Zn$_{3}$TeO$_{6}$ (trizinc tellurate) [No. 15] was studied in r2SCAN meta-GGA, where its unit-cell volume (40 atoms) equals 459.6 Å³ and its volume per atom equals 11.49 Å³.
α-TiAu was studied in DFT (PBEsol), where its conventional cell volume (Z = 2) equals 65.72 Å³.
RbCdCl2Br [P4/mmm] was studied in r2SCAN0, where its volume of the unit cell (Z = 1) equals 148.8 Å³.
C1 Na1 O5 Pu1 [No. 194] was studied in LDA+U, where its unit-cell volume equals 189.6 Å³ and its number of formula units Z equals 2.
the sodium osmium oxide Na$_{5}$OsO$_{6}$ [No. 12] was studied in r2SCAN meta-GGA, where its unit cell volume (24 atoms) equals 283.4 Å³.
PdAl8Si7O28 [P1] was studied in r2SCAN meta-GGA, where its cell volume V (Z = 1) equals 474.8 Å³.
Within MACE-MPA-0 (machine-learned potential), Sc2S3 [R-3c] is found to have a cell volume V (hexagonal axes) of 637.7 Å³ and a number of formula units Z of 6.
open-framework elemental silicon (Si24) was studied in r2SCAN meta-GGA, where its cell volume V equals 520.9 Å³ and its number of atoms in the cell equals 24.